1. Y2MgPd2 (space group P4/mbm): DFT-r2SCAN minimum plasma energy ħω_p over all directions 3.27 eV, maximum plasma frequency over all directions 4.11 eV, ωp (E ∥ a) 4.11 eV, unscreened plasma frequency along b 4.11 eV, plasma frequency along the c axis 3.27 eV, √⟨v_F²⟩ 4.26 10⁵ m/s